Computed values

| Crystal | Symmetry | Theory | Remark | Result |
|---|---|---|---|---|
| mercury telluride | P63/mmc, No. 194 | DFT (PBEsol) | - | unit-cell volume 133.9 Å³; number of atoms in the cell 4; volume per atom 33.47 Å³ |
| AgAuCdSiS4 | I-4, No. 82 | hybrid DFT (HSE06) | - | unit cell volume (Z = 2) 355.7 Å³; volume per atom 22.23 Å³ |
| PtLiAgSb | F-43m, No. 216 | AM05 | - | unit cell volume 266.3 Å³; number of atoms in the cell 16 |
| Cs2YPu3O12 | C2/m | DFT (r2SCAN) | - | cell volume 675.7 Å³; number of atoms in the cell 36 |
| Al2GaS3 | C2/m, No. 12 | rev-vdW-DF2 | - | unit cell volume (Z = 4) 527.1 Å³ |
| Cs2Ag2TiTe4 | P42/mcm, No. 132 | DFT (PBEsol) | - | unit cell volume (18 atoms) 616.5 Å³ |
| WSnC2 | P3m1 | DFT (PBEsol) | - | volume of the unit cell 170.5 Å³; number of atoms in the cell 12 |
| Ba2P | Fd-3m, No. 227 | DFT (r2SCAN) | - | volume of the conventional unit cell (48 atoms) 2402 Å³ |
| Ca6Sn2O | Fm-3m | DFT (r2SCAN) | - | unit cell volume (36 atoms) 950.0 Å³ |
| Sc2LuAlO6 | R3, No. 146 | SevenNet-0 (machine-learned potential) | - | unit cell volume (hexagonal axes, 30 atoms) 345.5 Å³; volume per atom 11.52 Å³ |
| HfZrMoSe6 | R3, No. 146 | DFT-LDA | doubtful | volume of the unit cell (hexagonal axes, Z = 3) 571.6 Å³ |
| diamond-cubic germanium | - | WC | - | unit cell volume (8 atoms) 188.0 Å³; volume per atom 23.50 Å³ |